First-principles data

When orthorhombic AlV$_5$ (space group Cmmm) is calculated with rMS-RPBEl, the volume of the unit cell (12 atoms) is 164.9 Å³. We ran r2SCAN on monoclinic AlAs$_2$LiSr (space group P2/m) and found that its volume of the unit cell is 228.1 Å³ and its number of atoms in the cell is 10. When orthorhombic CuPd$_2$Sc (space group Fmmm) is calculated with SevenNet-l3i5 (machine-learned potential), the volume of the unit cell is 250.1 Å³ and the number of atoms in the cell is 16. When tetragonal F$_2$O$_5$Pa$_2$Rb$_2$ (space group I4/mmm) is calculated with r2SCAN, the volume of the unit cell is 429.2 Å³ and the number of formula units Z is 2. When tetragonal ordered FeSi$_{0.5}$Ge$_{0.5}$ (space group P4/mmm) is calculated with rMS-RPBEl, the volume of the unit cell is 44.18 Å³ and the number of atoms in the cell is 4. When orthorhombic ordered Ta$_{0.5}$Nb$_{0.5}$P (space group Imm2) is calculated with RPBE, the volume of the unit cell (8 atoms) is 128.9 Å³ and the volume per atom is 16.11 Å³. When GaAl3As3Sb (space group P3m1) is calculated with PBEsol, the volume of the unit cell is 194.4 Å³ and the number of formula units Z is 1. We ran optB88-vdW on trigonal Cd$_2$Ga$_2$S$_5$ (space group P-3m1) and found that its volume of the unit cell (Z = 1) is 196.8 Å³. When hcp elemental sodium is calculated with PW91, the volume of the unit cell (2 atoms) is 73.15 Å³. When tetragonal ordered InSb$_{0.5}$P$_{0.5}$ (space group I-42d) is calculated with HSE06, the volume of the unit cell (16 atoms) is 479.4 Å³. When orthorhombic NO$_2$YZr (space group Pnma) is calculated with r2SCAN, the volume of the unit cell (Z = 4) is 262.0 Å³. We ran LDA on monoclinic AlAs$_3$Ga$_2$InSb (space group Cm) and found that its volume of the unit cell is 397.0 Å³ and its number of formula units Z is 2. When orthorhombic Y$_2$C (yttrium hypocarbide) (space group Cmcm) is calculated with r2SCAN, the volume of the unit cell is 283.3 Å³ and the number of atoms in the cell is 12. When Ti2PtRhCu2Al2 (space group P-4m2) is calculated with PBEsol, the volume of the unit cell is 111.0 Å³, the number of atoms in the cell is 8 and the volume per atom is 13.87 Å³. When Ba2ZnAl (space group R3m) is calculated with PBEsol, the volume of the unit cell (hexagonal axes) is 460.0 Å³ and the number of formula units Z is 3. We ran PBEsol on Ta6MoW4Co (space group Imm2) and found that its volume of the unit cell is 386.1 Å³ and its number of atoms in the cell is 24. We ran r2SCAN on hexagonal BaNa$_2$ (space group P6$_2$22) and found that its volume of the unit cell (Z = 3) is 441.9 Å³ and its volume per atom is 49.10 Å³. We ran PBEsol on rhombohedral Ca$_2$PRh$_3$ (space group R-3m) and found that its volume of the unit cell (hexagonal axes) is 294.6 Å³ and its number of atoms in the cell is 18. We ran r2SCAN on rhombohedral NbV$_4$ (space group R-3m) and found that its volume of the unit cell (hexagonal axes, Z = 3) is 213.6 Å³ and its volume per atom is 14.24 Å³. We ran LDA on tetragonal IrW (space group P4/nmm) and found that its volume of the unit cell (4 atoms) is 58.67 Å³ and its volume per atom is 14.67 Å³. We ran PBE+D3(BJ) on α-lead monoxide and found that its volume of the unit cell is 80.90 Å³ and its number of formula units Z is 2. We ran r2SCAN on orthorhombic GeTa$_7$ (space group Fmmm) and found that its volume of the unit cell (Z = 4) is 569.0 Å³ and its volume per atom is 17.78 Å³. We ran r2SCAN on cubic GaMn$_2$Ta (space group Fm-3m) and found that its volume of the unit cell is 232.8 Å³, its number of formula units Z is 4 and its volume per atom is 14.55 Å³. When hexagonal Al$_3$AuSc$_3$Si$_2$ (space group P-62m) is calculated with r2SCAN, the volume of the unit cell is 156.8 Å³, the number of atoms in the cell is 9 and the volume per atom is 17.42 Å³. When monoclinic Cu2CdSnSeSTe2 (space group Cm) is calculated with BEEF-vdW, the volume of the unit cell is 447.7 Å³ and the number of atoms in the cell is 16. We ran PET-OMat-S (machine-learned potential) on tetragonal AgNiRh$_2$ (space group I4/mmm) and found that its volume of the unit cell is 113.7 Å³, its number of formula units Z is 2 and its volume per atom is 14.21 Å³. We ran r2SCAN on Ta4Nb4NiBeSi2 (space group P4) and found that its volume of the unit cell is 188.4 Å³ and its number of formula units Z is 1. When Ta4Hf3NbC4 (space group P1) is calculated with HSE06, the volume of the unit cell is 175.4 Å³ and the number of formula units Z is 1. We ran EAM (force field) on Fe3Co3Ni (space group I4mm) and found that its volume of the unit cell is 158.8 Å³ and its number of atoms in the cell is 14. We ran r2SCAN on cubic AgLaSrZn (space group F-43m) and found that its volume of the unit cell (Z = 4) is 447.2 Å³. We ran PBEsol on tetragonal MgIn$_2$Te$_4$ (magnesium indium telluride) (space group P-42m) and found that its volume of the unit cell is 241.8 Å³ and its number of atoms in the cell is 7. We ran OFR2 on In5P2As3 (space group Imm2) and found that its volume of the unit cell is 539.8 Å³ and its number of atoms in the cell is 20.